Simulation summary

formula & symmetry & functional & result \\
\hline
Nb5Pt & #65 & MACE-MPA-0 (machine-learned potential) & unit cell volume (Z = 2) 212.4 Å³; volume per atom 17.70 Å³ \\
Pd3Au2Al & Cmmm & r²SCAN & cell volume (Z = 4) 372.5 Å³ \\
KMgSb & P4/nmm & HSE & unit cell volume (6 atoms) 191.9 Å³ \\
AgO4I & I-42m & MACE-MPA-0+D3(BJ) (machine-learned potential) & volume of the conventional unit cell 196.6 Å³; number of formula units Z 2 \\
RbNi2O4 & #166 & r2SCAN+U & unit cell volume (hexagonal axes, 42 atoms) 554.4 Å³ \\
Ba4ZrSnHf2O12 & #139 & SevenNet-l3i5 (machine-learned potential) & volume of the conventional unit cell 597.1 Å³; number of formula units Z 2 \\
Cu2GeS3 & #36 & HSE & cell volume V 448.1 Å³; number of atoms in the cell 24; volume per atom 18.67 Å³ \\
Se2S10 & #58 & r2SCAN+rVV10 & unit cell volume (Z = 2) 634.6 Å³ \\